Calculated properties

PET-OMat-S (machine-learned potential) gives T′-La2CuO4 (space group I4/mmm) a unit cell volume of 203.9 Å³ and a number of atoms in the cell of 14.